Simulation summary

MgSb2O6(100) slab (P4_2/mnm)
functional: r2SCAN meta-GGA
molecular CH4 adsorption energy (DFT, r2SCAN): -0.11 eV

Eu3InP3 (Pnma)
functional: r2SCAN+rVV10
modulus of rigidity: 28.6 GPa
modulus of elasticity: 71.9 GPa
Poisson's coefficient ν: 0.26
mass density: 6.23 g/cc
modulus of hydrostatic compression: 48.8 GPa
AU: 0.50
measured: density 6.018 g/cm³ (orthorhombic, single crystal, X-ray density from lattice parameters)